First-principles data

crystal & space group & system & theory & DMFT band gap in the paramagnetic phase [eV] & largest persistent on-site moment along one axis in the paramagnetic DMFT solution [Bohr magnetons] & maximum DMFT instantaneous local moment √⟨m_z²⟩ [Bohr magnetons] \\
\hline
Li4MoO4 & Cmcm & double counting: following, bands: pbesol, kelvin: 600 & PBEsol+DMFT at 600 K, paramagnetic & 1.0 & 1.72 & 2.10 \\